We ran r2SCAN + SOC on BaP3 (space group P21/c) and found that its intrinsic Seebeck coefficient along the direction of highest electrical conductivity at 900 K is -471 μV K⁻¹, its thermopower S at 900 K (undoped, direction of second-highest electrical conductivity) is 231 μV K⁻¹ and its undoped Seebeck coefficient along the third-best conducting direction at 900 K is -111 μV K⁻¹.
When Ta3SBr7 (space group Cm) is calculated with r2SCAN + SOC (remark: The undoped crystal's own electrons and holes change the coefficient by 10 μV/K or more up to 10¹⁸ per cm³ at 600 K and up to 10¹⁹ at 900 K, and the second set's often at heavier doping and lower temperature too. Those values, of which some even have their sign reversed, hang on the gap, and on giving electrons and holes the same relaxation time. r2SCAN usually makes a gap too narrow. HSE06 gives these bands a gap of 1.58 eV; The holes are so heavy that they may hop rather than move in bands, which the calculation assumes), the intrinsic Seebeck coefficient along the direction of highest electrical conductivity at 600 K is -667 μV K⁻¹, the intrinsic Seebeck coefficient along the direction of highest electrical conductivity at 900 K is -469 μV K⁻¹, the thermopower S at 600 K (undoped, direction of second-highest electrical conductivity) is -310 μV K⁻¹, the thermopower S at 900 K (undoped, direction of second-highest electrical conductivity) is -245 μV K⁻¹, the undoped Seebeck coefficient along the third-best conducting direction at 600 K is 110 μV K⁻¹ and the undoped Seebeck coefficient along the third-best conducting direction at 900 K is 28 μV K⁻¹.